Formula & Space group & Functional & Result \\
\hline
LaPtF7 & P21/c & r2SCAN & unit cell volume (Z = 4) 568.1 Å³ \\
Au4 Fe2 Pd3 & C2/m & PBEsol & volume of the conventional unit cell 271.9 Å³; number of formula units Z 2; volume per atom 15.10 Å³ \\
Bi1 Se2 Tl1 & R$\bar{3}$m & PET-OMat-S (machine-learned potential) & volume of the conventional unit cell (hexagonal axes, Z = 3) 368.6 Å³ \\
GaPSe2S2 & C2 & r2SCAN+rVV10 & unit cell volume 287.5 Å³; number of atoms in the cell 12 \\
Cd3 O5 Sr2 & R3m & r2SCAN & volume of the unit cell (hexagonal axes, Z = 3) 506.1 Å³ \\
As1 B1 In2 P2 & Cm & PBEsol & unit cell volume 247.9 Å³; number of atoms in the cell 12 \\
BeB12C2 & R-3m & PBEsol & unit-cell volume (hexagonal axes) 332.5 Å³; number of atoms in the cell 45; volume per atom 7.388 Å³ \\
Nb1 Sb1 Sr2 Te6 & P$\bar{3}$m1 & MACE-MPA-0 (machine-learned potential) & cell volume V (10 atoms) 345.8 Å³ \\
Br1 Cl3 Fr6 H2 & Cm & r2SCAN & unit-cell volume 1037 Å³; number of atoms in the cell 24 \\
Al2 In3 N8 Sc3 & P2/m & PET-OMat-S (machine-learned potential) & conventional cell volume 181.7 Å³; number of formula units Z 1; volume per atom 11.36 Å³ \\
Chevrel LiMo$_{6}$Se$_{8}$ & - & r2SCAN & volume of the unit cell (hexagonal axes, Z = 3) 941.4 Å³; volume per atom 20.92 Å³ \\
Fe3Co2Ni7 & P-4m2 & PBEsol & cell volume V (Z = 1) 127.0 Å³ \\
CsHf12Sb6P6Te3 & P31m & r2SCAN+rVV10 & cell volume V (28 atoms) 709.0 Å³; volume per atom 25.32 Å³ \\
As1 Na1 Te2 Zr2 & R$\bar{3}$m & LDA & volume of the conventional unit cell (hexagonal axes, Z = 3) 427.0 Å³; volume per atom 23.72 Å³ \\
As2 Cu1 Li4 Na1 & R3m & r2SCAN & unit cell volume (hexagonal axes) 351.1 Å³; number of atoms in the cell 24 \\
C2 Cu3 Ru3 Sc2 & P$\bar{4}$m2 & PET-MAD-S 1.6 (machine-learned potential) & unit cell volume 129.3 Å³; number of atoms in the cell 10 \\